First-principles data

| compound | space group | system | functional | isomeric shift of Np referred to NpAl$_2$ [mm/s] |
|---|---|---|---|---|
| Rb$_4$LaNp$_3$Se$_8$ | R$\bar{3}$m, #166 | Np-237 Moessbauer spectrometry | r2SCAN+rVV10 | 25 |
| Na$_6$NpO$_6$ | R$\bar{3}$, #148 | Np-237 Moessbauer spectrometry | DFT-r2SCAN | -61 |
| Cs2Li2NpS4 | C2/m | 237Np Mössbauer spectrum | r2SCAN+rVV10 | -3 |
| Li2SrNpF8 | C2 | 237Np Mössbauer spectrum | DFT-r2SCAN | -6 |